Formula & Symmetry & Method & Result \\
\hline
SmRhIn & P$\bar{6}$2m & DFT-r2SCAN & samarium 5d occupation number per atom 2.1; barycentre of the filled part of the Sm 5d band referenced to the Fermi energy -2.27 eV; rhodium 4d occupation number per atom 8.5; barycentre of the filled part of the Rh 4d band referenced to the Fermi energy -2.16 eV; indium 5s occupation number per atom 1.1; barycentre of the filled part of the In 5s band referenced to the Fermi energy -5.88 eV \\
Sc$_{5}$Bi$_{2}$As & Pnma & DFT-r2SCAN & scandium 3d occupation number per atom 1.9; barycentre of the filled part of the Sc 3d band referenced to the Fermi energy -1.66 eV; bismuth 6s occupation number per atom 1.6; barycentre of the filled part of the Bi 6s band referenced to the Fermi energy -11.67 eV; bismuth 6p occupation number per atom 4.0; barycentre of the filled part of the Bi 6p band referenced to the Fermi energy -3.27 eV \\
ScCrV$_{2}$O$_{6}$ & P1 & r2SCAN+U & oxygen 2p occupation number per atom 5.0; O 2p-band center vs. VBM (occupied states) -4.31 eV \\
MoCoNi$_{6}$ & Amm2 & DFT-r2SCAN & molybdenum 4d occupation number per atom 5.4; barycentre of the filled part of the Mo 4d band referenced to the Fermi energy -3.66 eV; cobalt 3d occupation number per atom 7.7; barycentre of the filled part of the Co 3d band referenced to the Fermi energy -2.70 eV; nickel 3d occupation number per atom 8.8; barycentre of the filled part of the Ni 3d band referenced to the Fermi energy -2.22 eV \\